DFT results

crystal & space group & case & method & remark & result \\
\hline
CdIn$_2$GeAs$_4$ & I$\bar{4}$2m & vanadium-for-In substitution & r²SCAN+rVV10 with HSE06 band edges & - & unpaired-spin count for q = 0 2 \\
barium platinum arsenide BaPt$_2$As & I$\bar{4}$2d & - & r²SCAN+rVV10 & metallic, and in good metals electrons carry most of the heat & ratio of bulk modulus to shear modulus 4.49; longitudinal sound velocity v$_L$ 3.37 km/s; transverse sound velocity 1.40 km/s; Debye sound velocity v$_D$ 1.58 km/s; Debye temperature 156 K; minimal lattice thermal conductivity (k$_{min}$) 0.38 W/m·K \\
MgSn2O3 & Pnma & electrons & r²SCAN with spin–orbit coupling & - & S (600 K, doping 1e+18 cm⁻³) -544 μV/K; S (600 K, doping 1e+19 cm⁻³) -348 μV/K; S (600 K, doping 1e+20 cm⁻³) -173 μV/K; S (600 K, doping 1e+21 cm⁻³) -81 μV/K \\
TiTaNbIr & F-43m & -1% biaxial strain in the (001) plane & DFT (PBEsol) & - & lowest zone-centre optic mode frequency (negative when imaginary) 159.1 cm⁻¹ \\